Calculated properties

AlCrF5 in C2/m, no. 12 | r2SCAN+U | unit-cell volume 368.8 Å³ | number of formula units Z 4 | volume per atom 13.17 Å³
Li2CoCl4 in Cmmm, no. 65 | DFT (PBEsol) | unit-cell volume 256.5 Å³ | number of formula units Z 2 | volume per atom 18.32 Å³
Y3CuO in P4/mbm, no. 127 | DFT (PBEsol) | unit-cell volume (Z = 2) 197.1 Å³ | volume per atom 19.71 Å³
NaLiZn3Te4 in P-43m, no. 215 | rSCAN | unit-cell volume (Z = 1) 248.7 Å³
Hf2GeO6 in P-3m1, no. 164 | MACE-MPA-0 (machine-learned potential) | unit-cell volume 93.31 Å³ | number of formula units Z 1
gallium monotelluride in R3m, no. 160 | vdW-DF3-opt2 | unit-cell volume (hexagonal axes) 366.0 Å³ | number of formula units Z 6 | volume per atom 30.50 Å³
AuBS2 in P3m1 | DFT (PBEsol) | unit-cell volume 62.73 Å³ | number of atoms in the cell 4
SrPbAlTaO6 in F-43m, no. 216 | WC | unit-cell volume (Z = 4) 476.8 Å³ | volume per atom 11.92 Å³
Pd3Pt5 in Amm2 | DFT (PBEsol) | unit-cell volume 238.4 Å³ | number of atoms in the cell 16
indium monophosphide in P-6m2, no. 187 | PET-MAD-S 1.6 (machine-learned potential) | unit-cell volume 43.20 Å³ | number of formula units Z 1
Tm2Tc2O7 in Fd-3m, no. 227 | r2SCAN meta-GGA | unit-cell volume (88 atoms) 1038 Å³
FrCsAgInCl6 in F-43m, no. 216 | r2SCAN meta-GGA | unit-cell volume 1174 Å³ | number of atoms in the cell 40